Simulation summary

DFT-r2SCAN gives Al$_{2}$CrS$_{4}$ (space group P$\bar{1}$, #2) (temperature: 300 K) a frequency at 50% cumulative lattice thermal conductivity for 100 nm grains of 132 cm^-1 and a frequency at 90% cumulative lattice thermal conductivity for 100 nm grains of 297 cm^-1.
DFT-r2SCAN gives Ca3SnH2 (space group Cmcm) (at 300 K) a frequency at 50% cumulative lattice thermal conductivity for 100 nm grains of 63 cm^-1 and a frequency at 90% cumulative lattice thermal conductivity for 100 nm grains of 198 cm^-1.